DFT results

Calculations on MnRuO4 (space group I41md) with r2SCAN yield a spin polarisation of the current along its most favourable direction of 17 %, a maximum altermagnetic spin splitting of 0.68 eV, an average altermagnetic (AM) splitting of opposite-spin bands of 0.147 eV and an E(lowest non-altermagnetic order) − E(lowest altermagnetic order) of 14.5 meV per magnetic atom.
Calculations on V3As2O9 (space group P21) with r2SCAN+U yield a spin polarisation of the current along its most favourable direction of 0.00 %, a maximum altermagnetic spin splitting of 0.00 eV, an average altermagnetic (AM) splitting of opposite-spin bands of 0.000 eV and an E(lowest non-altermagnetic order) − E(lowest altermagnetic order) of -2.1 meV per magnetic atom.
With r2SCAN, we obtain for ErFeC (space group P42/mmc) (remark: not an altermagnet) a spin polarisation of the current along its most favourable direction of 0.00 %, a maximum altermagnetic spin splitting of 0.00 eV and an average altermagnetic (AM) splitting of opposite-spin bands of 0.000 eV.
With r2SCAN+U, we obtain for rutile vanadium dioxide (space group P42/mnm) a spin polarisation of the current along its most favourable direction of 0.00 %, a maximum altermagnetic spin splitting of 0.00 eV, an average altermagnetic (AM) splitting of opposite-spin bands of 0.000 eV and an E(lowest non-altermagnetic order) − E(lowest altermagnetic order) of -24.7 meV per magnetic atom.